Computed values

Task: estimate the r²SCAN+rVV10 result for CdPdBr5 (cadmium palladium bromide) [C2/c, No. 15].
Answer: convex hull distance ΔE_hull 47 meV/atom, energy of cohesion 2.49 eV/atom, electronic density of states at the Fermi level N(EF) 0.08 per eV per atom, bare Sommerfeld coefficient 1.33 mJ/(mol K²) and density 5.27 g cm⁻³

Q: What does r²SCAN give for SrAuF6 (strontium gold fluoride) [P-1, No. 2]?
A: The vibrational contribution to the entropy at 50 K is 24.8 J/(mol K), the vibrational contribution to the entropy at 100 K is 72.0 J/(mol K), the vibrational contribution to the entropy at 200 K is 156.8 J/(mol K), the vibrational contribution to the entropy at 298 K is 221.6 J/(mol K), the vibrational contribution to the entropy at 600 K is 349.6 J/(mol K) and the vibrational contribution to the entropy at 1000 K is 448.8 J/(mol K).

Task: estimate the r²SCAN result for Ni2IrPt2 intermetallic [R-3m, No. 166].
Answer: convex hull distance ΔE_hull 104 meV/atom, energy of cohesion 5.56 eV/atom, electronic density of states at the Fermi level N(EF) 1.29 per eV per atom, bare Sommerfeld coefficient 15.15 mJ/(mol K²), density 17.19 g cm⁻³ and heat of formation with spin-orbit effects included -0.002 eV/atom

Q: What does PBEsol+DMFT give for TaNbCo4 [F-43m] (1 + 1 superlattice)?
A: The Sommerfeld constant is 32.556 mJ/(mol K²).

Q: What does r²SCAN give for Ag-alloyed Ni3Al4 (Ag site fraction 10/24 on the Ni sublattice) (remark: it fails the test of stability)?
A: The reaction volume change ΔV/V0 (elements → compound) is -0.917 %, the heat of formation is -0.350 eV/atom and the energy relative to competing phases is 0.060 eV/atom.

Task: estimate the PBEsol+DMFT result for Ca3CoC4 [C2/m].
Answer: Sommerfeld constant 18.312 mJ/(mol K²)

Task: estimate the r²SCAN result for CaRhSb2 (calcium rhodium antimonide) [P4/nmm, No. 129].
Answer: convex hull distance ΔE_hull 71 meV/atom, energy of cohesion 3.91 eV/atom, electronic density of states at the Fermi level N(EF) 0.56 per eV per atom, bare Sommerfeld coefficient 5.32 mJ/(mol K²), density 6.63 g cm⁻³ and heat of formation with spin-orbit effects included -0.750 eV/atom

Task: estimate the r²SCAN+U result for BaW2O6 (barium tungsten oxide) [C2/m, No. 12].
Answer: vibrational contribution to the entropy at 50 K 27.0 J/(mol K), vibrational contribution to the entropy at 100 K 70.2 J/(mol K), vibrational contribution to the entropy at 200 K 145.8 J/(mol K), vibrational contribution to the entropy at 298 K 207.9 J/(mol K), vibrational contribution to the entropy at 600 K 342.0 J/(mol K) and vibrational contribution to the entropy at 1000 K 451.8 J/(mol K)

Q: What does r²SCAN give for MoCo2Ru intermetallic [Pmm2, No. 25]?
A: The convex hull distance ΔE_hull is 138 meV/atom, the energy of cohesion is 5.22 eV/atom, the electronic density of states at the Fermi level N(EF) is 0.77 per eV per atom, the bare Sommerfeld coefficient is 7.28 mJ/(mol K²) and the density is 10.43 g cm⁻³.

Task: estimate the r²SCAN result for Sc2Zr2Ir3 [R-3m].
Answer: convex hull distance ΔE_hull 0.0 meV/atom, energy of cohesion 6.80 eV/atom, electronic density of states at the Fermi level N(EF) 0.38 per eV per atom, bare Sommerfeld coefficient 6.23 mJ/(mol K²), density 10.46 g cm⁻³ and heat of formation with spin-orbit effects included -0.965 eV/atom

Task: estimate the r²SCAN result for Zr6In2Al intermetallic [P-62m, No. 189].
Answer: convex hull distance ΔE_hull 79 meV/atom, energy of cohesion 5.02 eV/atom, electronic density of states at the Fermi level N(EF) 0.95 per eV per atom, bare Sommerfeld coefficient 20.16 mJ/(mol K²) and density 6.58 g cm⁻³

Task: estimate the r²SCAN result for AlAmO3 (aluminum americium oxide) [I4/mcm, No. 140].
Answer: convex hull distance ΔE_hull 20 meV/atom, energy of cohesion 6.17 eV/atom, electronic density of states at the Fermi level N(EF) 0.14 per eV per atom, bare Sommerfeld coefficient 1.60 mJ/(mol K²), density 10.01 g cm⁻³ and heat of formation with spin-orbit effects included -3.313 eV/atom